Simulation summary

Cu2NiO3 [Pmmn, orthorhombic] / r2SCAN+U / total magnetic moment: 0.00 μB per formula unit